Simulation summary

AgNi4Sn (F-43m) was studied in WC, where its volume of the unit cell equals 313.2 Å³ and its number of atoms in the cell equals 24.
Within PET-OMat-S (machine-learned potential), CdMgS3Sn (P3m1) is found to have a volume of the unit cell of 127.8 Å³ and a number of formula units Z of 1.
Within r2SCAN meta-GGA, AgCuZn2 (Fm-3m) is found to have a volume of the unit cell (16 atoms) of 224.6 Å³.
Within r2SCAN meta-GGA, AcIr2 (Fd-3m) is found to have a volume of the unit cell (Z = 8) of 481.4 Å³ and a volume per atom of 20.06 Å³.
Within PET-OMAD-S (machine-learned potential), diamond (carbon) is found to have a volume of the unit cell (8 atoms) of 44.91 Å³.
Within PET-OMAD-S+D3(BJ) (machine-learned potential), Ga2SeTe (P-6m2) is found to have a volume of the unit cell of 202.3 Å³ and a number of formula units Z of 2.
Fe5MnNi4 (Pmmm) was studied in SevenNet-0 (machine-learned potential), where its volume of the unit cell equals 109.0 Å³ and its number of formula units Z equals 1.
TiMo (Pmmn) was studied in EAM (force field), where its volume of the unit cell equals 132.1 Å³ and its number of atoms in the cell equals 8.
Within r2SCAN meta-GGA, As2Fe2Mg2Ni2S2Sb3Sr2Ta3 (I-4m2) is found to have a volume of the unit cell (Z = 2) of 716.8 Å³ and a volume per atom of 19.91 Å³.
KMnS2 (I-4m2) was studied in PET-OMat-S (machine-learned potential) (remark: not the ground state), where its volume of the unit cell (8 atoms) equals 187.5 Å³.
Within r2SCAN+rVV10, GeSSe (P21/c) is found to have a volume of the unit cell (Z = 4) of 312.7 Å³.
Ba3La2Ge2S4 (R-3m) was studied in r2SCAN+rVV10, where its volume of the unit cell (hexagonal axes) equals 928.6 Å³ and its number of formula units Z equals 3.
ordered GaP0.2Sb0.8 (I-4) was studied in PET-MAD-S 1.6 (machine-learned potential), where its volume of the unit cell (20 atoms) equals 538.0 Å³.
Within GGA-PBEsol, LaAsO4 (I41/a) is found to have a volume of the unit cell (24 atoms) of 318.3 Å³.
BrCl2In (C2/m) was studied in r2SCAN+D3(BJ), where its volume of the unit cell (Z = 4) equals 450.5 Å³.
CdMgSe2 (R-3m) was studied in GGA-PBE, where its volume of the unit cell (hexagonal axes) equals 270.3 Å³ and its number of formula units Z equals 3.
Within r2SCAN meta-GGA, NaRhUSe3 (Cmcm) is found to have a volume of the unit cell of 565.4 Å³ and a number of formula units Z of 4.
Within optB86b-vdW, cubic Heusler GaMn3 is found to have a volume of the unit cell of 188.9 Å³, a number of formula units Z of 4 and a volume per atom of 11.81 Å³.
ZrMoN2 (P-6m2) was studied in GGA-PBEsol, where its volume of the unit cell (4 atoms) equals 43.59 Å³.
Within r2SCAN meta-GGA, HfRe4Zr (F-43m) is found to have a volume of the unit cell of 413.6 Å³ and a number of formula units Z of 4.
N3Sc2Y (P4/mmm) was studied in BLYP, where its volume of the unit cell (12 atoms) equals 157.6 Å³.
Within RPBE, V4CN3 (Pm-3m) is found to have a volume of the unit cell (Z = 1) of 71.22 Å³ and a volume per atom of 8.903 Å³.
Within HISS, LuNSc2Zn (P4/mmm) is found to have a volume of the unit cell of 89.34 Å³ and a number of formula units Z of 1.
Within MACE-MPA-0 (machine-learned potential), Ga2SrZn (Cmcm) is found to have a volume of the unit cell of 346.8 Å³ and a number of atoms in the cell of 16.
orthorhombic O3TiY was studied in MACE-MPA-0 (machine-learned potential), where its volume of the unit cell equals 234.3 Å³ and its number of formula units Z equals 4.
Within MACE-MPA-0 (machine-learned potential), NbO4W (Cmmm) (remark: doubtful: it relaxed to a cell whose proportions differ from the given one's by over 8%) is found to have a volume of the unit cell of 151.4 Å³, a number of atoms in the cell of 12 and a volume per atom of 12.61 Å³.
CsIK2O (P4/mmm) was studied in r2SCAN meta-GGA, where its volume of the unit cell (Z = 1) equals 169.3 Å³.
Al4InN6Sc (Cm) was studied in PET-OMAD-S+D3(BJ) (machine-learned potential), where its volume of the unit cell equals 277.1 Å³ and its number of atoms in the cell equals 24.
Sr5Sn2Ge (I4/mcm) was studied in r2SCAN meta-GGA, where its volume of the unit cell equals 1131 Å³ and its number of formula units Z equals 4.
Within r2SCAN+U, crednerite (CuMnO2) is found to have a volume of the unit cell of 92.72 Å³ and a number of formula units Z of 2.
Within BEEF-vdW, ordered In0.75Ga0.25 (I4/mmm) is found to have a volume of the unit cell (8 atoms) of 213.7 Å³.
Within r2SCAN meta-GGA, Zn6Al10B (P-3m1) is found to have a volume of the unit cell (34 atoms) of 503.9 Å³ and a volume per atom of 14.82 Å³.